Simulation summary

* Cu₄HfTe₄ [R3m]: r²SCAN+rVV10 net moment 0.00 μB per formula unit